Computed values

TaCoNi2 (No. 59) was studied in r2SCAN meta-GGA, where its quadrupole coupling size (Co) equals 25.1 MHz, its highest NQR line (Co) equals 5.37 MHz, its field gradient Vzz (Ni) equals -1.01 ×10²¹ V/m², its field gradient's asymmetry (Ni) equals 0.78, its quadrupole coupling size (Ni) equals 3.97 MHz and its highest NQR line (Ni) equals 2.17 MHz. Within r2SCAN meta-GGA, CuCrS2 (No. 156) is found to have a quadrupole coupling size (Cr) of 3.20 MHz and a highest NQR line (Cr) of 1.60 MHz.